crystal  symmetry  theory  mean Bader charge (Hf) [e]  mean Bader charge (Co) [e]  mean Bader charge (In) [e]
CoHf$_2$In  C2/m  r²SCAN  1.18  -1.63  -0.73